monoclinic C12H8CaN2O6 in P21/c, monoclinic / r2SCAN+rVV10 / electron band mass 2.50 m_e
orthorhombic CuZnF4 in Cmmm, orthorhombic / r2SCAN / electron band mass 4.00 m_e
monoclinic CaHI2 in C2/m, monoclinic / r2SCAN+rVV10 / electron band mass 1.00 m_e
tetragonal RbKCu2C4 in P-4m2, tetragonal, 1/1 superlattice / PBEsol / electron band mass 0.40 m_e
monoclinic Cd2PtPuO6 in C2/m, monoclinic / r2SCAN / electron band mass 30.00 m_e
CsK2InBr4 in I4/mmm, at 4 GPa / r2SCAN / electron band mass 0.40 m_e
rhombohedral GdCoH6 in R-3m, rhombohedral / r2SCAN / electron band mass 0.75 m_e
ilmenite-type ZnGeO3 in R-3, rhombohedral, [0001]–[1-100] shear strain: +2.25% / LDA / electron band mass 0.24 m_e
monoclinic MgMn2Hg2Te5 in Cm, monoclinic / WC / electron band mass 0.05 m_e
tetragonal Ba4Zr3O10 in I4/mmm, tetragonal / r2SCAN / electron band mass 0.55 m_e
C4H3Br3N2 in P-1 / r2SCAN+rVV10 / electron band mass 1.50 m_e
rhombohedral LiNbF6 in R-3, rhombohedral / r2SCAN / electron band mass 31.00 m_e
hexagonal Mg2Ga2O5 in P63/mmc, hexagonal / r2SCAN / electron band mass 0.29 m_e
ZrBr2 in P-1 / r2SCAN+rVV10 / electron band mass 5.00 m_e
monoclinic SrPb2O2Br2 in C2/m, monoclinic / r2SCAN+rVV10 / electron band mass 0.56 m_e
tetragonal Gd2MoO6 in I-42m, tetragonal / r2SCAN / electron band mass 3.50 m_e
trigonal InGeSbTe3 in P3m1, trigonal / LAK (remark: doubtful: it relaxed to a cell whose proportions differ from the given one's by over 8%) / electron band mass 0.25 m_e
orthorhombic CaO2 in Immm, orthorhombic / r2SCAN / electron band mass 0.68 m_e
monoclinic Na4CdH6 in Cc, monoclinic / r2SCAN / electron band mass 1.50 m_e
monoclinic Cu2Br3Cl in C2/m, monoclinic / r2SCAN+rVV10 / electron band mass 2.30 m_e
orthorhombic CdSiAsP in I212121, orthorhombic / vdW-DF2 / electron band mass 0.04 m_e
CuMgCl3 in P21/m / r2SCAN+rVV10 / electron band mass 0.37 m_e
ZnGa4P4S in R3m / r2SCAN / electron band mass 0.33 m_e
rhombohedral InAl4Sb5 in R3m, rhombohedral / MS0 / electron band mass 0.26 m_e